1. RbTiO3(001) slab (space group C2/m): r²SCAN surface ionisation energy 4.27 eV
2. Mg3P2 (space group Ia-3), (211) surface, ending in half a plane of Mg2P2 over MgP, from the bulk band edges: r²SCAN surface ionisation energy 5.62 eV